Computed values

Formula  Space group  Method  Onset of opposite-spin states below the top of the valence band [eV]  Spin splitting between the conduction band edges [eV]
monoclinic I6Sn2V  C2/m, No. 12  r²SCAN+U+rVV10  0.23  0.02
triclinic C12H38CuN16O12  P-1, No. 2  r²SCAN+rVV10  0.34  0.68